Compound, Symmetry, Case, Functional, Remark, Result
triclinic ZnAl2Te3Se, "P1, triclinic", -, r²SCAN+rVV10, -, me* 0.24 mₑ
a-Co31Ni26Fe23B20, -, -, DFT-r2SCAN, a learned potential made the glass, harmonic cV at 100 K 0.233 J g⁻¹ K⁻¹; harmonic cV at 150 K 0.328 J g⁻¹ K⁻¹; harmonic cV at 200 K 0.385 J g⁻¹ K⁻¹; harmonic cV at 250 K 0.421 J g⁻¹ K⁻¹; harmonic cV at 300 K 0.445 J g⁻¹ K⁻¹; harmonic cV at 400 K 0.472 J g⁻¹ K⁻¹
orthorhombic Mg2Au3Ag3, "Immm, orthorhombic", "Ni incorporated on the Au sublattice (NiAu) (14-fold site), 1/12 substitution", DFT-r2SCAN, -, substitution energy E_sub 1.13 eV
rhombohedral RbLi2Sb, "R3m, rhombohedral", -, DFT-PBEsol, without LO-TO splitting, highest optical phonon frequency at Γ 393 cm^-1
hexagonal Hf6Ga2As, "P-62m, hexagonal", -, DFT-r2SCAN, -, volume per atom 19.5 Å³/atom
trigonal ReSSe, "P-3m1, trigonal", -, rVV10, -, E_f -0.13 eV atom⁻¹
Ti2WCo, P4/mmm, -, DFT-r2SCAN, -, real permittivity ε′ at 633 nm 2.3; dielectric loss factor ε″ at 633 nm wavelength 23
MgHfPd4Zn2, P4/mmm, -, DFT-r2SCAN, -, Hf 5d orbital occupancy per atom 3.0; occupied Hf 5d band center relative to the Fermi level -3.24 eV; Pd 4d orbital occupancy per atom 9.4; occupied Pd 4d band center relative to the Fermi level -3.63 eV; Zn 3d orbital occupancy per atom 10; occupied Zn 3d band center relative to the Fermi level -7.46 eV
tetragonal Sr2SnO4, "P4_2/ncm, tetragonal", conduction-band electrons, r²SCAN with spin–orbit coupling, -, peak relaxation-time-normalized power factor at 300 K 2.6 ×10¹⁰ W/(m K² s); peak relaxation-time-normalized power factor at 600 K 7.4 ×10¹⁰ W/(m K² s); peak relaxation-time-normalized power factor at 900 K 13 ×10¹⁰ W/(m K² s)
tetragonal V2Se, "P4/nmm, tetragonal", "I incorporated on the Se sublattice (I_Se), 1/8 substitution", TM, doubtful: it includes the strain energy of another functional's geometry, substitution energy E_sub 1.52 eV
hexagonal LaPtIn, "P-62m, hexagonal", -, DFT-r2SCAN, "metallic, and in good metals electrons carry most of the heat", electronic thermal conductivity from the Wiedemann–Franz law at 300 K 11 W/(m K); Pugh ratio (K/G) 2.98; longitudinal elastic wave velocity (vl) 3.62 km/s; transverse sound velocity 1.74 km/s; average sound speed v_avg 1.96 km/s; characteristic Debye temperature Θ 202 K; glass limit of κ_lat 0.47 W/(m K)
rhombohedral Cr2Cu5Ga3, "R3m, rhombohedral", -, DFT-r2SCAN, -, max. atomic moment 3.22 μ_B; saturation magnetic polarisation Js 0.00 T; abs((N_↑ − N_↓)/(N_↑ + N_↓)) at EF 0.00 %; ferromagnetic stabilization energy relative to the lowest competing magnetic order -465 meV per magnetic atom
Na2AgCl3, Immm, -, PET-OMat-S+D3(BJ) (machine-learned potential), -, bulk modulus B0 34 GPa
triclinic C8H5Mn2NO8, "P-1, triclinic", -, r²SCAN+rVV10, -, shear modulus G 14.4 GPa; Young's modulus E 38.0 GPa; Poisson's ratio 0.32; density 2.44 g/cm3; bulk modulus (K) 31.3 GPa; universal anisotropy 3.0
BaBF5, Pmn21, +1% biaxial strain in the (001) plane, DFT-r2SCAN, -, strain energy 0.330 meV per atom; mean in-plane stress (negative in compression) 0.926 GPa
rhombohedral Y6TeO12, "R-3, rhombohedral", -, DFT-r2SCAN, -, highest polar LO phonon frequency 693 cm^-1
Zr3AlC, Pm-3m, -, DFT-r2SCAN, -, E_f -0.63 eV atom⁻¹
orthorhombic NiCuAl, "Cmcm, orthorhombic", -, DFT (LDA), -, lowest zone-centre optic mode frequency (negative when imaginary) 84.54 cm^-1
Fm-3m PbF2(110) on F-43m GaSb(110), -, -, r²SCAN+rVV10, -, ideal work of separation 0.773 J/m²; shortest interatomic distance across the interface 1.90 Å; potential step due to the interface dipole -1.22 eV
orthorhombic Na2LiI2Br, "Cmc2_1, orthorhombic", -, r²SCAN shifted to the HSE06 gap with spin–orbit coupling, -, zero-frequency electronic refractive index 1.80; high-frequency dielectric constant ε∞ 3.25; refractive index at a wavelength of 589 nm 1.85; zero-frequency electronic birefringence Δn(0) 0.011; double refraction for 589 nm light 0.011; reciprocal dispersive power 27
tetragonal MoO(SO4), "P4/n, tetragonal", temperature: 300, Boltzmann equation in the hybrid HSE06, -, "average κL at 300 K (HSE06, BTE) 5.71 W/(m K); κL along the lowest-κL direction (HSE06, 300 K) 3.27 W/(m K); HSE06 anisotropy ratio (max/min) of the lattice thermal conductivity at 300 K 2.1; average frequency-normalised phonon broadening at 300 K at the HSE06 level 2.0 %; proportion of lattice thermal conductivity due to interband phonon tunnelling at 300 K (Boltzmann transport, HSE06) 4.27 %"
Y2Si2O7(110) [C2/m]/ZnTe(110) [F-43m], -, -, r²SCAN+rVV10, -, ideal work of separation 0.382 J/m²; shortest interatomic distance across the interface 2.01 Å; potential step due to the interface dipole -0.905 eV
rhombohedral SrPdCuAl, "R3m, rhombohedral", -, DFT-r2SCAN, -, "plasma energy 5.95 eV; r.m.s. Fermi speed 7.94 ×10⁵ m/s; ρ0λ product 11.9 ×10⁻¹⁶ Ω m²; ωp,min 2.98 eV; ħω_p (max) 6.98 eV; ρ0λ along the best axis 8.94 ×10⁻¹⁶ Ω m²"
trigonal InGa4AlSb6, "P3m1, trigonal", -, DFT-PBEsol, -, volume per atom 29.7 Å³/atom
tetragonal UNI, "P4/nmm, tetragonal", -, DFT-PBEsol, -, density 9.097 g/cm3; average nearest-neighbour interatomic distance 2.595 Å; average bond length from I to its 13 closest atoms 3.635 Å
(010)-oriented monoclinic MgBeSe2 surface, "Cm, monoclinic", d_slab = 9.6 Å, DFT-r2SCAN, -, CBM depth below vacuum 2.99 eV
tetragonal Zn2VO4, "P4_122, tetragonal", -, r²SCAN+U, -, separation of the two highest valence bands in the VBM spin channel 0.10 eV
tetragonal YRh2Al2, "P4/nmm, tetragonal", -, DFT-r2SCAN, -, "plasma energy 4.23 eV; r.m.s. Fermi speed 4.97 ×10⁵ m/s; ρ0λ product 14.5 ×10⁻¹⁶ Ω m²; ωp,min 3.59 eV; ħω_p (max) 4.51 eV; ρ0λ along the best axis 12.3 ×10⁻¹⁶ Ω m²"
MgLaPtGe2, I-4m2, -, DFT-PBEsol, -, lowest zone-centre optic mode frequency (negative when imaginary) 71.88 cm^-1
fergusonite LuTaO4, "C2/c, monoclinic", -, DFT-r2SCAN, -, elastic constant C11 306 GPa; elastic constant C12 95.5 GPa; elastic constant C13 166 GPa; elastic constant C22 260 GPa; elastic constant C23 98.8 GPa; elastic constant C33 307 GPa
2H-WS2, -, Cl incorporated on the S sublattice complexed with Re incorporated on the W sublattice (ClS–ReW), DFT-HSE06, the donor level of Re_W is probably too deep, "pairing energy (EF at the VBM, positive means attraction) -0.66 eV; pairing energy (EF at the CBM, positive means attraction) 0.98 eV; pairing energy (neutral defects, positive means attraction) 1.01 eV"
tetragonal MgLa2Pd3As4, "P-4m2, tetragonal", "Cd incorporated on the Mg sublattice (CdMg), 1/4 substitution", DFT-HSE06, doubtful: it includes the strain energy of another functional's geometry, substitution energy E_sub 1.00 eV